{"formula": "MnFeGa (013)", "sg": "Pnma", "xc": "r2SCAN meta-GGA", "surface energy [J/m²]": 1.82}